Task: estimate the DFT-r2SCAN result for MgNi4Sb2 (I4/mcm, tetragonal).
Answer: D_calc 7.75 g/cm³, energy relative to competing phases 64 meV per atom, cohesive energy of the solid 3.83 eV per atom and DOS at the Fermi level 0.47 per eV per atom

Q: What does r²SCAN+rVV10 give for TaPtTe3 (P3, trigonal)?
A: The D_calc is 9.70 g/cm³, the energy relative to competing phases is 91 meV per atom, the cohesive energy of the solid is 4.77 eV per atom and the DOS at the Fermi level is 0.50 per eV per atom.

Task: estimate the DFT-PBEsol result for Mg2HgCdS4 (I-42m, tetragonal).
Answer: D_calc 4.29 g/cm³ and energy relative to competing phases 42 meV per atom

Task: estimate the DFT-r2SCAN result for D024 HfPd3 (P63/mmc).
Answer: D_calc 13.13 g/cm³, energy relative to competing phases -121 meV per atom, cohesive energy of the solid 5.57 eV per atom and DOS at the Fermi level 0.15 per eV per atom

Task: estimate the DFT-r2SCAN result for AgAsSe (P21).
Answer: D_calc 6.06 g/cm³

Task: estimate the r²SCAN+rVV10 result for non-crystalline Si0.72Y0.28O1.28N0.38 (remark: a learned potential made the glass).
Answer: material density 3.43 g/cm³

Q: What does DFT-r2SCAN give for ZrTi2Nb (Pbcm, orthorhombic)?
A: The D_calc is 6.13 g/cm³, the energy relative to competing phases is 43 meV per atom, the cohesive energy of the solid is 5.33 eV per atom and the DOS at the Fermi level is 1.10 per eV per atom.

Task: estimate the DFT-r2SCAN result for Ba2CaCu3O6 (P4/mmm, tetragonal).
Answer: D_calc 5.63 g/cm³

Q: What does DFT-PBEsol give for VCrSnC (P-3m1, trigonal)?
A: The D_calc is 7.552 g/cm³, the mean nearest-neighbour distance is 2.211 Å, the a-axis length is 3.059 Å, the length of lattice vector c is 12.68 Å and the average distance d_avg from Sn to the 12 nearest atoms is 2.942 Å.

Q: What does a learned potential give for amorphous La37Si36Sc27 oxynitride with 31% N?
A: The mass density ρm is 4.620 g/cm³, the atomic number density ρ0 is 71.121 atoms/nm³ and the ⟨CN_cation⟩ is 5.592.

When GeTe (Fm-3m) is measured, the density is 6.16 g/cm³ (cubic, 298 K).
Q: What does vdW-DF3-opt2 give for β-germanium telluride?
A: The D_calc is 6.24 g/cm³ and the energy relative to competing phases is 11 meV per atom.

Experimentally, KCN (cubic, Fm-3m) has a density of 1.52 g/cm³.
Task: estimate the DFT-r2SCAN result for potassium cyanide (C2/m, monoclinic).
Answer: D_calc 1.98 g/cm³, energy relative to competing phases 161 meV per atom and cohesive energy of the solid 4.75 eV per atom

Q: What does DFT-r2SCAN give for CaCuZnMnSe4 (P3m1)?
A: The D_calc is 4.79 g/cm³, the energy relative to competing phases is 56 meV per atom, the cohesive energy of the solid is 3.63 eV per atom and the DOS at the Fermi level is 0.18 per eV per atom.

Measurements on La3Ga5SiO14 (langasite, P321) find a density of 5743 kg/m³ (single crystal).
Task: estimate the DFT-r2SCAN result for langasite (P3, trigonal).
Answer: D_calc 5.73 g/cm³, energy relative to competing phases 1 meV per atom and cohesive energy of the solid 5.87 eV per atom

Task: estimate the DFT-PBEsol result for TaIrCo4 (F-43m, cubic) (+1.5% biaxial strain in the (001) plane).
Answer: D_calc 13.98 g/cm³, mean nearest-neighbour distance 2.445 Å, shortest center-to-vertex distance in the Co coordination polyhedron 2.315 Å, first-shell Co bond distance (max.) 2.372 Å and out-of-plane strain ε⊥ for the (001) orientation -1.350 %

Task: estimate the r²SCANh result for Mg16OS15 (I-43m, cubic).
Answer: D_calc 2.12 g/cm³ and energy relative to competing phases 64 meV per atom